Simulation summary

Ca2RuO4 [I4/mmm] was studied in PBEsol+DMFT, where its electronic heat capacity coefficient γ equals 16.030 mJ/(mol K²). cubic Fr₂KCdF₆ [Fm3̄m, No. 225] was studied in DFT-r2SCAN, where its energy above hull equals 0.0 meV/atom, its states at Fermi level equals 0.78 per eV per atom, its unenhanced Sommerfeld coefficient equals 18.4 mJ/(mol K²), its density equals 5.74 g/cm³ and its formation energy with spin-orbit coupling equals -2.537 eV/atom.